Computed values

r²SCAN+rVV10 run on MnCu2SiTe4 in I-42m finished: u_rms of Te along c at 298 K = 0.108 Å, root-mean-square displacement of tellurium perpendicular to the c axis at 298 K = 0.109 Å
r²SCAN+U run on AlVSbO6 in P42nm finished: u_rms of O along c at 298 K = 0.058 Å, root-mean-square displacement of oxygen perpendicular to the c axis at 298 K = 0.067 Å
DFT-r2SCAN run on TcTl2F6 in P-3m1 finished: u_rms of Tl along c at 298 K = 0.179 Å, root-mean-square displacement of thallium perpendicular to the c axis at 298 K = 0.164 Å, u_rms of Tc along c at 298 K = 0.123 Å, root-mean-square displacement of technetium perpendicular to the c axis at 298 K = 0.114 Å, u_rms of F along c at 298 K = 0.170 Å, root-mean-square displacement of fluorine perpendicular to the c axis at 298 K = 0.167 Å
DFT-r2SCAN run on MgSeO3·2H2O in P21/c finished: root-mean-square displacement of selenium atoms along a at 298 K = 0.082 Å, r.m.s. amplitude of vibration of selenium parallel to the b axis at 298 K = 0.088 Å, u_rms of Se along c at 298 K = 0.084 Å, root-mean-square displacement of oxygen atoms along a at 298 K = 0.105 Å, r.m.s. amplitude of vibration of oxygen parallel to the b axis at 298 K = 0.110 Å, u_rms of O along c at 298 K = 0.113 Å
DFT-r2SCAN run on delta′-Ti2N finished: u_rms of Ti along c at 298 K = 0.057 Å, root-mean-square displacement of titanium perpendicular to the c axis at 298 K = 0.069 Å, u_rms of N along c at 298 K = 0.061 Å, root-mean-square displacement of nitrogen perpendicular to the c axis at 298 K = 0.061 Å
DFT-r2SCAN run on NiFe2 in Cmcm finished: root-mean-square displacement of iron atoms along a at 298 K = 0.072 Å, r.m.s. amplitude of vibration of iron parallel to the b axis at 298 K = 0.066 Å, u_rms of Fe along c at 298 K = 0.069 Å, root-mean-square displacement of nickel atoms along a at 298 K = 0.083 Å, r.m.s. amplitude of vibration of nickel parallel to the b axis at 298 K = 0.066 Å, u_rms of Ni along c at 298 K = 0.071 Å
DFT-r2SCAN run on orthorhombic AlSmO3 finished: root-mean-square displacement of samarium atoms along a at 298 K = 0.066 Å, r.m.s. amplitude of vibration of samarium parallel to the b axis at 298 K = 0.060 Å, u_rms of Sm along c at 298 K = 0.061 Å, root-mean-square displacement of aluminum atoms along a at 298 K = 0.056 Å, r.m.s. amplitude of vibration of aluminum parallel to the b axis at 298 K = 0.055 Å, u_rms of Al along c at 298 K = 0.055 Å
DFT-r2SCAN run on SmKHP3O10 in P-1 finished: root-mean-square displacement of oxygen atoms along a at 298 K = 0.108 Å, r.m.s. amplitude of vibration of oxygen parallel to the b axis at 298 K = 0.112 Å, u_rms of O along c at 298 K = 0.108 Å